| crystal | symmetry | method | result |
|---|---|---|---|
| cubic cadmium peroxide | Pa3̄ | r2SCAN+rVV10 | unit cell volume (12 atoms) 148.2 Å³ |
| lithium strontium aluminum fluoride | P3̄1c | vdW-DF2 | unit cell volume (Z = 2) 241.2 Å³ |